DFT results

formula	symmetry	functional	max. longitudinal piezo coefficient e [C/m²]	maximum longitudinal piezoelectric coefficient d33* [pC/N]	highest shear-mode piezoelectric charge coefficient [pC/N]	absolute hydrostatic piezoelectric constant dh [pC/N]	longitudinal piezoelectric g constant maximised over direction [mV m/N]	highest thickness coupling coefficient k_t² [%]
tetragonal magnesium mercury zinc selenide Mg2HgZnSe4	I-42m	r²SCAN+rVV10 and r²SCAN	0.26	4.9	9.1	0.0	54.4	0.8